Computed values

Task: estimate the AM05 result for hexagonal VZrAs2 (P63mc, No. 186) (remark: not the ground state).
Answer: density of states within about 0.2 eV of the Fermi level 1.006 states/eV per atom, spin polarisation near the Fermi level 55.88 % and largest spin moment on one atom 1.453 μB

Q: What does rev-vdW-DF2 give for alpha-IrV (Cmmm, No. 65)?
A: The spin moment of V is 0.00 μB.

Task: estimate the r2SCAN+rVV10 result for ilmenite-type CaSnO3(10-14) covered by SrCN2(01-12).
Answer: work of separation 1.16 J/m², shortest distance across 2.31 Å and interface dipole -1.22 eV

Task: estimate the SevenNet-l3i5 (machine-learned potential) result for BaHBrCl (Pm).
Answer: volume 28.1 Å³ per atom

Task: estimate the DFT (r2SCAN) result for trigonal Nb6BiS8 (P-3, No. 147).
Answer: hydrostatic bulk modulus 88.7 GPa

Task: estimate the DFT (r2SCAN) result for ZrAuZn2 (F-43m).
Answer: states at the Fermi level 0.32 per eV per atom

Q: What does hybrid DFT (HSE06) give for the tetragonal MnCuSbO6 (100) surface (P42nm, No. 102) (terminated by 3 O, with CuMnSb, pattern: 2 of 2 that end so beneath, from the bulk band edges)?
A: The surface ionization energy is 8.81 eV.

Q: What does hybrid DFT (HSE06) give for LaBi3Mn4O12 (Pm)?
A: The computed least direct gap is 1.65 eV and the computed band gap with spin-orbit coupling is 1.60 eV.

Task: estimate the r2SCAN+rVV10 result for rhombohedral CuSr2Si (R3m, No. 160).
Answer: density 3.53 g/cm³, energy above competing phases 18 meV/atom, cohesive energy 3.55 eV/atom and states at Fermi level 0.71 per eV per atom

Q: What does r2SCAN+rVV10 give for triclinic C16H13BrN4O4S (P-1, No. 2)?
A: The electron density of states mass is 11 m_e, the effective density of conduction states at 300 K is 8.9e+20 per cm³, the distance to the next conduction band is 0.03 eV, the hole mass is 7.6 m_e, the hole density of states mass is 6.7 m_e and the effective density of valence states at 300 K is 4.3e+20 per cm³.

Q: What does hybrid DFT (HSE06) give for trigonal V2SnTl3F9 (P-3m1, No. 164)?
A: The computed band gap is 2.04 eV.

Q: What does hybrid DFT (HSE06) give for HCl (Pm-3m) (at 1.5 GPa)?
A: The density of states within about 0.2 eV of the Fermi level is 0.569 states/eV per atom and the mean Fermi velocity is 5.276 10⁵ m/s.

Q: What does r2SCAN+rVV10 give for monoclinic C12H19Cl3O2 (P21, No. 4)?
A: The hole mass (along [10−1]) is 13 m_e and the hole mass (along b) is 28 m_e.

Q: What does DFT (r2SCAN) give for triclinic MoLi4O5 (P-1, No. 2)?
A: The strongest infrared line is 266 cm-1, the strongest infrared line's intensity is 885 km/mol, the total infrared intensity is 8299 km/mol and the highest polar longitudinal frequency is 861 cm-1.

Q: What does DFT (r2SCAN) give for Sc8Sn2Te (C2/m)?
A: The net moment is 0.00 μB per atom.

Q: What does r2SCAN+rVV10 shifted to the HSE06 gap give for LaCeBr6 (Amm2)?
A: The refractive index at 589 nm (along a) is 1.92, the refractive index at 589 nm (along b) is 1.96 and the refractive index at 589 nm (along c) is 1.88.